Computed values

According to r²SCAN+rVV10, P42/nmc ZrO2(001) on P3121 Te(10-10) has a work of separation of 0.344 J/m^2, a closest atomic contact across the interface of 2.85 angstrom and an interface dipole of 0.510 eV.
At the r²SCAN+rVV10 level, hexagonal TaB₂(10-12)/cubic LaSn₃(100) shows a work of separation of 2.59 J/m^2, a closest atomic contact across the interface of 2.71 angstrom and a ΔΦ (TaB₂ relative to LaSn₃) of -0.37 eV.
According to r²SCAN+rVV10, α-Al(110)/perovskite SrBiO₃(010) (remark: this method failed a lab check: work of separation) has a work of separation of 3.23 J/m^2.
At the r²SCAN+rVV10 level, rock-salt MgO(100)/cubic ZnGa₂O₄(100) shows a work of separation of 1.17 J/m^2, a closest atomic contact across the interface of 1.92 angstrom and an interface dipole of -1.42 eV.
At the r²SCAN+rVV10 level, the Fe(110)/B-terminated TiB₂(0001) interface shows a work of separation of 5.39 J/m^2, a work of adhesion (capped at twice the metal surface energy) of 5.39 J/m^2, a wetting angle of 26 deg and an equilibrium interface separation deq of 1.74 angstrom.
At the r²SCAN+rVV10 level, P6/mmm LaCu2(10-10) on R3m InGaZnO4(11-20) (remark: this method failed a lab check: work of separation) shows a work of separation of 2.76 J/m^2.
According to r²SCAN+rVV10, β-Mg₂V₂O₇(010)/orthorhombic GeAsSe(001) has a work of separation of 0.218 J/m^2, a closest atomic contact across the interface of 3.05 angstrom and an interface dipole of 0.0455 eV.
According to r²SCAN+rVV10, Pca21 ZrO2(100) on P-3m1 Ge2Sb2Te5(0001) has a work of separation of 0.30 J/m^2, a closest atomic contact across the interface of 3.08 angstrom and an interface dipole of 0.32 eV.
At the r²SCAN+rVV10 level, L12 HfIr₃(100)/tetragonal Ba₃In₂O₆(001) (remark: this method failed a lab check: work of separation) shows a work of separation of 1.96 J/m^2.
According to r²SCAN+rVV10, P63/mmc BN(0001) on R-3m CaUO4(01-12) has a work of separation of 0.377 J/m^2, a closest atomic contact across the interface of 1.54 angstrom and an interface dipole of 0.659 eV.
At the r²SCAN+rVV10 level, tetragonal CdZnTe₂(100) [zincblende (110)]/cubic SiGe(110) shows a work of separation of 1.14 J/m^2, a closest atomic contact across the interface of 2.36 angstrom and an interface dipole of -0.56 eV.
At the r²SCAN+rVV10 level, hexagonal Pd₂Si(0001)/hexagonal Be(0001), coincidence cell 3 shows a work of separation of 2.98 J/m^2, a closest atomic contact across the interface of 2.21 angstrom and a ΔΦ (Pd₂Si relative to Be) of -0.663 eV.
According to r²SCAN+rVV10, tetragonal HgCdTe₂(001) [zincblende (100)]/monoclinic Y₂GeO₅(10-1) has a work of separation of 0.423 J/m^2, a closest atomic contact across the interface of 2.50 angstrom and an interface dipole of -0.602 eV.
According to r²SCAN+rVV10, cubic CaO(100)/trigonal BaMg₂Bi₂(10-11) has a work of separation of 0.554 J/m^2, a closest atomic contact across the interface of 2.04 angstrom and an interface dipole of -1.69 eV.
At the r²SCAN+rVV10 level, monoclinic LuTaO₄(11-1)/orthorhombic CaBr₂(010), coincidence cell 2 shows a work of separation of 0.454 J/m^2, a closest atomic contact across the interface of 2.28 angstrom and an interface dipole of -0.618 eV.
According to r²SCAN+rVV10, triclinic HfZrO₄(001) [baddeleyite (001)]/rhombohedral BaSiF₆(10-10) has a work of separation of 0.67 J/m^2, a closest atomic contact across the interface of 2.28 angstrom and an interface dipole of 0.97 eV.
According to r²SCAN+rVV10, P21/c As2Se3(010) on P-4m2 InGaAs2(100) [zincblende (110)] has a work of separation of 0.43 J/m^2, a closest atomic contact across the interface of 2.97 angstrom and an interface dipole of -0.28 eV.
At the r²SCAN+rVV10 level, cubic AlP(110)/rhombohedral RbNdS₂(10-11) shows a work of separation of 0.530 J/m^2, a closest atomic contact across the interface of 2.32 angstrom and an interface dipole of 2.21 eV.
According to r²SCAN+rVV10, orthorhombic In₄Se₃(010)/cubic Mg₃NF₃(100) has a work of separation of 0.31 J/m^2, a closest atomic contact across the interface of 2.58 angstrom and an interface dipole of 1.04 eV.
According to r²SCAN+rVV10, orthorhombic BaPd(111)/monoclinic Hf₂Te(001) has a work of separation of 1.11 J/m^2, a closest atomic contact across the interface of 2.64 angstrom and a ΔΦ (BaPd relative to Hf₂Te) of -0.812 eV.
At the r²SCAN+rVV10 level, cubic TaC(100)/rhombohedral NiS(11-20) shows a work of separation of 1.89 J/m^2, a closest atomic contact across the interface of 1.89 angstrom and a ΔΦ (TaC relative to NiS) of -1.96 eV.
At the r²SCAN+rVV10 level, hexagonal Re(10-11)/tetragonal AgAuF₄(101) (remark: this method failed a lab check: work of separation) shows a work of separation of 3.34 J/m^2.
At the r²SCAN+rVV10 level, Fm-3m Pd(100) on Fm-3m TiC(100) shows a work of separation of 3.18 J/m^2, a closest atomic contact across the interface of 2.14 angstrom and a ΔΦ (Pd relative to TiC) of 0.580 eV.
At the r²SCAN+rVV10 level, tetragonal GeO₂(100)/cubic SrZrO₃(100) shows a work of separation of 1.28 J/m^2, a closest atomic contact across the interface of 1.78 angstrom and an interface dipole of 2.02 eV.